Calculated properties

[DFT (PBEsol)] Br3ClF4K2Ti2 (I4mm, No. 107): cell volume (24 atoms) = 527.2 Å³
[r2SCAN meta-GGA] pyrite-type GeN2 (Pa-3, No. 205): cell volume = 102.4 Å³, number of atoms in the cell = 12
[r2SCAN meta-GGA] yttrium orthotantalate (YTaO4) (Cmmm, No. 65): cell volume (Z = 2) = 158.7 Å³, volume per atom = 13.22 Å³
[GFN1-xTB (tight binding)] AlN3Ti4 MAX phase: cell volume = 163.9 Å³, number of formula units Z = 2, volume per atom = 10.24 Å³
[DFT (PBE)] Ba2S4Zr (I4/mmm, No. 139): cell volume (14 atoms) = 396.9 Å³
[r2SCAN meta-GGA] cubic Sr2Si (Fm-3m): cell volume = 444.0 Å³, number of atoms in the cell = 12, volume per atom = 37.00 Å³
[MACE-MPA-0 (machine-learned potential)] Ba4O5Zn (I4, No. 79): cell volume (Z = 2) = 399.7 Å³
[GFN1-xTB (tight binding)] rutile ruthenia: cell volume (Z = 2) = 63.36 Å³
[PET-OMat-S (machine-learned potential)] CoCuNi2 (P4/mmm, No. 123): cell volume = 44.23 Å³, number of formula units Z = 1
[DFT (PBEsol)] barium aluminum tantalate (Ba2AlTaO6) (P4/mmm, No. 123): cell volume = 127.8 Å³, number of formula units Z = 1
[r2SCAN meta-GGA] Cu8Mo12O48Zn7 (P1, No. 1): cell volume (75 atoms) = 947.3 Å³
[DFT (PBEsol)] Co5Ta3 (Cmmm, No. 65): cell volume (16 atoms) = 203.6 Å³, volume per atom = 12.73 Å³
[N12] LuSnTi (P4/nmm, No. 129): cell volume = 134.1 Å³, number of atoms in the cell = 6
[PET-OMAD-S (machine-learned potential)] AuBS2 (P21, No. 4): cell volume (Z = 2) = 139.6 Å³
[r2SCAN meta-GGA] AgS2Ti (P63/mmc, No. 194): cell volume = 154.0 Å³, number of atoms in the cell = 8
[PET-OMat-S (machine-learned potential)] elemental gallium (Ga) (Cmcm, No. 63) (remark: doubtful: it relaxed to a cell whose proportions differ from the given one's by over 8%): cell volume (4 atoms) = 77.04 Å³